Simulation summary

r2SCAN+rVV10 predicts that melt-quenched amorphous Ti$_{0.42}$Al$_{0.29}$Hf$_{0.29}$O$_{1.855}$ (remark: a learned potential made the glass) has a gravimetric density of 5.519 g/cc, an E of 142.487 GPa, a mean cation coordination number of 5.614, a bond length (mean) of 1.969 Å and a ΔE$_{f}$ of -3.398 eV atom⁻¹.
HSE predicts that RbTcF$_{6}$ (R$\bar{3}$m, rhombohedral) has a computed band gap E$_{g}$ of 2.00 eV.
r²SCAN predicts that LaPd$_{4}$Ag$_{2}$ (I4/mmm, tetragonal) has a DOS(E$_{F}$) of 0.41 per eV per atom.
r2SCAN+rVV10 predicts that Ta(110) on Ta2C(01−11) (anti-CdI2 structure) has a work of separation W$_{sep}$ of 4.52 J/m², a work of adhesion (limited to the metal's work of cohesion) of 4.52 J/m², an equilibrium wetting angle θ$_{eq}$ of 55 deg and a vertical distance across the interface of 2.13 Å.
r²SCAN gives Mg3Al2 (P4132) an elastic constant C$_{11}$ of 84.9 GPa, an elastic constant C$_{12}$ of 41.2 GPa and an elastic constant C$_{44}$ of 30.7 GPa.
r²SCAN predicts that Ag$_{5}$In$_{3}$ (Cmmm, orthorhombic) has a computed band gap E$_{g}$ of 0.00 eV.
r2SCAN with HSE06 band edges gives Bi on Ga2AsSb(001) (remark: this method failed a lab check: a barrier's change between two contacts on one III–V crystal; this method failed a lab check: a barrier's change between two nitrides or other such compounds on Si or Ge) an n-type SBH of 0.02 eV and a p-type SBH of 0.40 eV.
r²SCAN gives CeGaO3 (R-3c) a net magnetization of 0.20 Bohr magnetons per atom.
r2SCAN+rVV10 gives CrTe$_{2}$ (P6$_{3}$/mmc, hexagonal) a N(E$_{F}$) with SOC of 0.45 per eV per atom.
r2SCAN+rVV10 gives Nb$_{5}$Te$_{4}$ (110) grown on TiN (100) a work of separation W$_{sep}$ of 0.764 J/m², a closest atomic contact across the interface of 2.91 Å and a work function of Nb$_{5}$Te$_{4}$ minus that of TiN of 1.07 eV.
r2SCAN+U+rVV10 gives K3Na3CrBr8 (C2/m) an electric field gradient V$_{zz}$ at Cr of -7.47 ×10²¹ V/m², a Cr-site field-gradient asymmetry parameter of 0.04, a magnitude of e²qQ/h at the Cr site of 27.1 MHz and a highest ν$_{NQR}$(Cr) of 13.5 MHz.
r2SCAN with HSE06 band edges gives Cd$_\text{Cs}$ in β-Cs$_{2}$SO$_{4}$ (site 4c at 0.33 0.25 0.91, in the growth that favours it most) a formation energy E$_{f}$ of the defect with charge +1 for a Fermi level at the top of the valence band of -1.56 eV, a formation energy E$_{f}$ of the defect with charge 0 for a Fermi level at the top of the valence band of 1.90 eV, a formation energy E$_{f}$ of the defect with charge -1 for a Fermi level at the top of the valence band of 5.16 eV and a formation energy E$_{f}$ of the defect with charge -2 for a Fermi level at the top of the valence band of 12.51 eV.
r²SCAN gives BaGdO$_{2}$ (R$\bar{3}$m, rhombohedral) a computed band gap E$_{g}$ of 0.00 eV.
r²SCAN gives PtCrGeO6 (P42nm) an electric field gradient V$_{zz}$ at Cr of -7.36 ×10²¹ V/m², a Cr-site field-gradient asymmetry parameter of 0.23, a magnitude of e²qQ/h at the Cr site of 26.7 MHz, a highest ν$_{NQR}$(Cr) of 13.5 MHz, an electric field gradient V$_{zz}$ at Ge of 2.54 ×10²¹ V/m² and a Ge-site field-gradient asymmetry parameter of 0.93.
r2SCAN+rVV10 with HSE06 band edges gives the ferroelectric orthorhombic ZrO$_{2}$ (110)/Cs$_{2}$SnCl$_{6}$ (110) heterointerface a VBO (ZrO$_{2}$ relative to Cs$_{2}$SnCl$_{6}$) of 0.892 eV and a CBO (ZrO$_{2}$ relative to Cs$_{2}$SnCl$_{6}$) of 2.47 eV.
r2SCAN+U gives SrCoPaO$_{5}$ (C2/c, monoclinic) a V/N of 15.6 A^3/atom.
the RPA on the spins' coupling (on r2SCAN+U's orbitals) predicts that BaFe$_{2}$O$_{4}$ (Cmc2$_{1}$, orthorhombic) has a FM stabilisation energy in the random-phase approximation (RPA) of -321 meV per magnetic atom.
r2SCAN+SOC gives Rb$_{2}$LiRhBr$_{6}$ (P$\bar{3}$m1, trigonal) a computed band gap E$_{g}$ of 1.81 eV.
r²SCAN predicts that CaMg$_{4}$Zn (P6$_{3}$/mmc, hexagonal) has a net magnetization of 0.00 Bohr magnetons per atom.
r2SCAN+rVV10 predicts that C8H12F6N4O6S2Zn (P-1) has an E above hull of 325 meV/atom, an E$_{coh}$ per atom of 4.29 eV atom⁻¹ and a volumetric mass density of 2.01 g/cc.
r2SCAN+rVV10 predicts that Ti$_{2}$VFe$_{6}$AlSi$_{2}$ (Immm, orthorhombic) has a V/N of 11.2 A^3/atom.
r²SCAN gives YAuZn$_{3}$ (P2$_{1}$/m, monoclinic) an Y 4d partial density of states at the Fermi level per eV per Y atom of 0.80, an Au 5d partial density of states at the Fermi level per eV per Au atom of 0.065 and a Zn 3d partial density of states at the Fermi level per eV per Zn atom of 0.008.
r2SCAN+rVV10 with HSE06 band edges gives the Ca$_{4}$As$_{2}$O (001)/AlSb (110) heterointerface a VBO (Ca$_{4}$As$_{2}$O relative to AlSb) of -0.328 eV and a CBO (Ca$_{4}$As$_{2}$O relative to AlSb) of -0.0226 eV.
HSE predicts that LaTaO$_{4}$ (P4/nbm, tetragonal) has a HSE06 Fermi surface complexity factor for electrons of 1, a HSE06 electron effective mass along the lightest direction of 1.18 mₑ, a largest principal electron effective mass (HSE06) of 2.27 mₑ, a smallest HSE06 direct gap between the first and second conduction bands near the band edge of 0.16 eV, an assured Fermi surface complexity factor for electrons from HSE06 of 1 and an assured DOS mass m$_{d}$* for electrons from HSE06 of 1.40 mₑ.
r²SCAN gives MgNi$_{4}$Zn (F$\bar{4}$3m, cubic) a number of electrons in occupied 3d states per Ni atom of 9.0, an E$_{F}$-referenced center of mass of the occupied Ni 3d partial DOS of -1.94 eV, a number of electrons in occupied 3d states per Zn atom of 10 and an E$_{F}$-referenced center of mass of the occupied Zn 3d partial DOS of -7.36 eV.
r²SCAN predicts that TiRhCu (Pnma, orthorhombic) has an average imaginary part of the interband relative permittivity (800–2500 nm) of 40.
AM05 predicts that Cr7Ir (I4/mmm) (remark: doubtful) has a DOS within ~0.2 eV of E$_{F}$ of 0.921 states/eV per atom, a spin polarisation in the vicinity of the Fermi level of 60.60 % and a largest atomic spin magnetic moment of 1.673 μB.
r2SCAN+rVV10 predicts that a self-trapped electron in C15H15NSe2 (P-1) has a trapping energy of 0.03 eV, an energy level below the conduction band minimum of 0.21 eV and a lattice deformation energy of 0.18 eV.
r²SCAN predicts that Zr2CoPdZn (P21/m) has a rigidity modulus of 34.6 GPa, an E of 95.1 GPa, a Poisson's ratio (μ) of 0.38, a volumetric mass density of 8.10 g/cc and a B of 127 GPa.
r2SCAN+rVV10 gives Ti(HAsO4)2·H2O (P21/c) a V/N of 10.5 A^3/atom.
r²SCAN gives MgAs$_{4}$ (P4$_{1}$2$_{1}$2, tetragonal) a mean Mg on-site force constant of 66 N/m and a mean As on-site force constant of 152 N/m.
DFT-LDA predicts that RhGe (Pnma) (+2.25% shear strain between [010] and [001]) has a DOS within ~0.2 eV of E$_{F}$ of 0.481 states/eV per atom.